Sc4Fe3Ga16 in P4/mmm
functional: r2SCAN
largest atomic magnetic moment: 1.96 μ_B
Js: 0.00 T
abs((N_↑ − N_↓)/(N_↑ + N_↓)) at EF: 0.00 %
energy by which FM order is favored over the best competing order: -75 meV per magnetic atom